First-principles data

r2SCAN meta-GGA run on Mg₂CdHgSe₄ (Cm, No. 8) finished: unit-cell volume (16 atoms) = 443.4 Å³
CHGNet 0.3.0+D3(BJ) (machine-learned potential) run on CH₇F₅N₆O₂S (P1̄, No. 2) (remark: doubtful: it relaxed to a cell whose proportions differ from the given one's by over 8%) finished: volume of the conventional unit cell (Z = 2) = 427.1 Å³, volume per atom = 9.708 Å³
DFT (PBEsol) run on Li5Sc6Zn2Al5 (P4/mmm) finished: cell volume V = 329.4 Å³, number of formula units Z = 1, volume per atom = 18.30 Å³
r2SCAN meta-GGA run on MnOs₆Ga (P6̄m2, No. 187) finished: unit-cell volume (Z = 1) = 109.1 Å³
HSE06 hybrid DFT run on Mg₃CdS₃Se (Cm, No. 8) finished: cell volume = 387.9 Å³, number of formula units Z = 2
DFT (PBE) run on Sr2SnTiO6 (Pmm2) finished: cell volume (10 atoms) = 132.0 Å³, volume per atom = 13.20 Å³
r²SCAN+rVV10 run on KBaP₃O₉ (P1̄, No. 2) finished: cell volume (Z = 2) = 417.2 Å³
HSE06 hybrid DFT run on YLuAu6 (Pmm2) finished: unit cell volume = 156.3 Å³, number of formula units Z = 1, volume per atom = 19.54 Å³
r2SCAN meta-GGA run on Sr2InRh3O8 (R3m) finished: unit-cell volume (hexagonal axes) = 596.8 Å³, number of atoms in the cell = 42
r²SCAN+rVV10 run on RbTl(SeH)₂ (I4/m, No. 87) finished: cell volume V = 557.0 Å³, number of atoms in the cell = 24
r²SCANh run on La₈GaAl₇O₂₄ (Pm3̄m, No. 221) finished: conventional cell volume (40 atoms) = 435.6 Å³
MACE-MPA-0 (machine-learned potential) run on alpha-lanthanum dicarbide finished: cell volume = 103.0 Å³, number of atoms in the cell = 6
SCAN+rVV10 run on CrB₃ (R3̄m, No. 166) finished: unit cell volume (hexagonal axes) = 187.3 Å³, number of atoms in the cell = 24
HSE06 hybrid DFT run on NaBa₂As (R3̄m, No. 166) finished: unit cell volume (hexagonal axes) = 586.4 Å³, number of atoms in the cell = 12
HSE06 hybrid DFT run on LaAlSn (P6̄m2, No. 187) finished: cell volume = 79.37 Å³, number of formula units Z = 1, volume per atom = 26.46 Å³
r2SCAN meta-GGA run on CoInO₃ (Cmcm, No. 63) finished: conventional cell volume = 229.4 Å³, number of formula units Z = 4
PET-OMat-S (machine-learned potential) run on TiV₅ (Cmmm, No. 65) finished: unit cell volume = 168.5 Å³, number of atoms in the cell = 12
DFT (PBEsol) run on HfSiC₂ (R3m, No. 160) finished: volume of the unit cell (hexagonal axes, Z = 3) = 156.5 Å³, volume per atom = 13.04 Å³
r²SCAN+rVV10 run on ZrTeS₄ (P2/m, No. 10) finished: unit-cell volume (6 atoms) = 143.2 Å³
SevenNet-l3i5 (machine-learned potential) run on ordered CoGe₀.₅Si₀.₅ (P4/mmm, No. 123) (remark: doubtful: it relaxed to a cell whose proportions differ from the given one's by over 8%) finished: unit cell volume = 45.89 Å³, number of atoms in the cell = 4, volume per atom = 11.47 Å³
r²SCAN+SOC run on TiMoMgC (P63mc) finished: unit cell volume (8 atoms) = 117.8 Å³
Stillinger-Weber (force field) run on Hg6Cd2Se3STe4 (Pm) finished: unit cell volume = 485.3 Å³, number of atoms in the cell = 16, volume per atom = 30.33 Å³
BEEF-vdW run on PbSnZn₂Te₄ (I4̄, No. 82) finished: cell volume (Z = 2) = 615.9 Å³
r²SCAN+rVV10 run on CsTlF2 (P21/m) finished: volume of the unit cell = 190.0 Å³, number of formula units Z = 2
PBE+D3(BJ) run on WMoSe2Te2 (P3m1) finished: conventional cell volume = 131.2 Å³, number of atoms in the cell = 6
DFT (PBEsol) run on TaRh₂Al₃ (P4/mmm, No. 123) finished: unit cell volume = 85.18 Å³, number of formula units Z = 1, volume per atom = 14.20 Å³
DFT (PBEsol) run on AlInGa2Sb4 (Pm) finished: volume of the unit cell = 241.7 Å³, number of formula units Z = 1
PET-OMAD-S (machine-learned potential) run on TaNb3P3N (Cm) finished: cell volume = 229.1 Å³, number of atoms in the cell = 16
r2SCAN meta-GGA run on L12 Pd₃Au finished: volume of the conventional unit cell = 62.43 Å³, number of formula units Z = 1, volume per atom = 15.61 Å³
r²SCAN+U run on CaNi₃(CO₃)₄ (R32, No. 155) finished: volume of the conventional unit cell (hexagonal axes, 60 atoms) = 598.8 Å³
PET-MAD-S 1.6 (machine-learned potential) run on BaHgAsF (P4/nmm, No. 129) finished: cell volume V = 189.1 Å³, number of atoms in the cell = 8
r2SCAN meta-GGA run on Ca₄SeTe₃ (Cmmm, No. 65) finished: unit cell volume = 493.8 Å³, number of formula units Z = 2